Computed values

[DFT-r2SCAN] Ba2Pt4Ga3Ge [P-4m2]: 4p orbital population per Ga atom (occupied states) = 2.2, Ga 4p-band center vs. EF (occupied states) = -3.26 eV, 4s orbital population per Ge atom (occupied states) = 1.5, Ge 4s-band center vs. EF (occupied states) = -8.46 eV, 4p orbital population per Ge atom (occupied states) = 2.9, Ge 4p-band center vs. EF (occupied states) = -3.23 eV
[DFT-r2SCAN] rhombohedral CaNiPd2Ga4 [No. 166]: 4p orbital population per Ga atom (occupied states) = 2.3, Ga 4p-band center vs. EF (occupied states) = -3.51 eV